Computed values

* monoclinic BaGa2HfCl8 (P2/m, No. 10): r²SCAN+rVV10 unit cell volume 349.3 Å³, number of formula units Z 1
* AlSe (P63/mmc): r²SCAN+rVV10 unit cell volume (8 atoms) 199.8 Å³, volume per atom 24.97 Å³
* LaLuTe3 (Fddd): r²SCAN+rVV10 unit cell volume 2882 Å³, number of atoms in the cell 80, volume per atom 36.03 Å³
* orthorhombic Pt5PdNi6 (Immm, No. 71): PBEsol unit cell volume (Z = 2) 307.2 Å³, volume per atom 12.80 Å³
* A15 V3Sn: MACE-MPA-0 (machine-learned potential) unit cell volume 122.3 Å³, number of atoms in the cell 8, volume per atom 15.29 Å³
* hexagonal LuIn2 (P6/mmm, No. 191): PBEsol unit cell volume 70.30 Å³, number of atoms in the cell 3
* tetragonal LaPd2Sb2 (P4/nmm, No. 129): r²SCAN unit cell volume (Z = 2) 229.7 Å³
* tetragonal PdCoIn4 (P4/mmm, No. 123): HSE06 unit cell volume 123.2 Å³, number of atoms in the cell 6